{"formula": "Sn9TiO20", "sg": "C2/m, #12", "xc": "phonons at Γ and the response to a field (r2SCAN)", "static dielectric constant used in AMSET": 14.8, "effective polar-optical-phonon (POP) energy [meV]": 71}
{"formula": "In4AsP3", "sg": "Amm2, #38", "xc": "phonons at Γ and the response to a field (r2SCAN)", "static dielectric constant used in AMSET": 13.4, "effective polar-optical-phonon (POP) energy [meV]": 38}
{"formula": "TaCu3Po4", "sg": "Fmm2", "xc": "phonons at Γ and the response to a field (r2SCAN)", "static dielectric constant used in AMSET": 11.9, "effective polar-optical-phonon (POP) energy [meV]": 12}